DFT results

According to PBEsol, orthorhombic TiNaF$_5$ (Immm) has a total magnetic moment of 0.00 μB/formula unit.
At the r2SCAN+rVV10 level, FeCN3H6S2 (P21/c) shows a magnetic moment of 0.00 μB per formula unit.
According to optB88-vdW+U, rhombohedral NiO (R$\bar{3}$m) has a net magnetic moment of 0.00 μB per formula unit.
According to PBEsol, trigonal MnHfSb$_2$ (P$\bar{3}$m1) has a magnetic moment of 3.26 μB/formula unit.
At the r2SCAN level, monoclinic Cu$_4$CaP$_2$ (P2$_1$/c) shows a net magnetic moment of 0.00 μB per formula unit.
According to PBE, trigonal Co$_3$HgMg$_2$O$_6$ (P3m1) (remark: another spin order may be lower) has a total magnetic moment per formula unit of 6.20 μB.
At the r2SCAN+rVV10 level, orthorhombic IrSeBr (Pmmn) shows a net magnetic moment of 0.00 μB/formula unit.
At the rev-vdW-DF2+SOC level, tetragonal InCu$_2$U$_2$ (P4/mbm) (remark: not the ground state) shows a magnetic moment of 5.10 μB per formula unit.
At the r2SCAN level, hexagonal Ce$_2$SrO$_4$ (P6$_3$/mmc) shows a total spin moment per formula unit of 0.00 μB.
According to r2SCAN, orthorhombic Cr$_2$LiNaF$_8$ (Immm) (remark: another spin order may be lower) has a total magnetic moment per formula unit of 6.0 μB.
At the r2SCAN level, NaMg6Zn6 (P6/mmm) shows a net magnetic moment of 0.00 μB/formula unit.
At the r2SCAN level, trigonal Fe2 H12 Li2 Lu1 Y1 (#156) shows a total spin moment of 0.00 μB per formula unit.
At the r2SCAN level, urea (CH4ON2) (P-421m) shows a total spin moment of 0.00 μB per formula unit.
According to r2SCAN, ZnNbN (P3m1) (remark: the magnetic order is undecided) has a total magnetic moment of 0.01 μB/formula unit.
According to MGGAC, trigonal NiRh$_2$ (P$\bar{3}$m1) (remark: another spin order may be lower) has a total magnetic moment of 0.92 μB/formula unit.
According to r2SCAN, orthorhombic InBe$_2$Si$_2$N$_5$ (Pna2$_1$) has a net moment per formula unit of 0.00 μB.
At the OFR2 level, spinel ZnCr2S4 (Fd-3m) (remark: in its own antiferromagnetic order) shows a total magnetic moment per formula unit of 0.00 μ_B.
According to r2SCAN, monoclinic MoZrO$_5$ (C2/c) has a net moment per formula unit of 0.00 μB.
At the r2SCAN+rVV10 level, orthorhombic Zr$_2$Pa (Cmcm) shows a magnetic moment of 0.00 μB/formula unit.
According to HSE06+D3, tetragonal CdTe (P4$_2$/mnm) has a total spin moment of 0.00 μB per formula unit.
According to r2SCAN, triclinic W$_2$Sn$_3$O$_9$ (P$\bar{1}$) has a magnetic moment of 0.00 μB/formula unit.
According to revTPSS, tetragonal Mn$_3$NbHf$_2$ (P4/mmm) (remark: another spin order may be lower) has a magnetic moment of 1.41 μB per formula unit.
According to r2SCAN, orthorhombic Co$_3$B (Pnma) has a magnetic moment of 4.25 μB per formula unit.
According to PBEsol, cubic VS$_2$ (Pa$\bar{3}$) (remark: another spin order may be lower) has a net magnetic moment of 1.39 μB per formula unit.